- Ag3CuIn2 in Pm: PET-OMat-S (machine-learned potential) volume of the conventional unit cell 111.1 Å³, number of formula units Z 1
- Cu6Au5Sb in Immm: DFT-r2SCAN cell volume (Z = 2) 360.5 Å³
- TaNbN in P3m1: RPBE volume of the conventional unit cell 41.54 Å³, number of formula units Z 1, volume per atom 13.85 Å³
- Sn2S3 in R-3m: SCAN+rVV10 unit cell volume (hexagonal axes) 349.0 Å³, number of atoms in the cell 15
- CsK2OCl in P4/mbm: DFT-PBEsol volume of the unit cell 292.5 Å³, number of atoms in the cell 10
- PbZnSe2 in C2/m: DFT-PBEsol volume of the conventional unit cell 373.5 Å³, number of atoms in the cell 16
- C3H9ClSi in P21/m: r²SCAN+D3(BJ) unit cell volume 303.7 Å³, number of formula units Z 2
- RbK2P in Fm-3m: LAK unit cell volume 497.1 Å³, number of formula units Z 4, volume per atom 31.07 Å³
- Y4S5O in P21212: MACE-MPA-0 (machine-learned potential) conventional cell volume 451.1 Å³, number of formula units Z 2
- TiMo6S14Br12 in R-3m: r²SCAN+D4 cell volume (hexagonal axes, 99 atoms) 2623 Å³, volume per atom 26.49 Å³
- rock salt HfC: DFT-PBEsol unit cell volume (8 atoms) 98.23 Å³, volume per atom 12.28 Å³
- Ni4O5 in I4/m: DFT-r2SCAN cell volume (18 atoms) 171.0 Å³
- ZnGa4Se5 in P3m1: HSE06+D3 cell volume V (Z = 1) 232.7 Å³
- NbW2 in Fd-3m: DFT (LDA) conventional cell volume (Z = 8) 404.4 Å³
- SrMg2InSn in Fmm2: DFT-PBEsol cell volume 545.7 Å³, number of formula units Z 4
- VW3O8 in Immm: DFT-r2SCAN volume of the conventional unit cell 264.1 Å³, number of atoms in the cell 24, volume per atom 11.01 Å³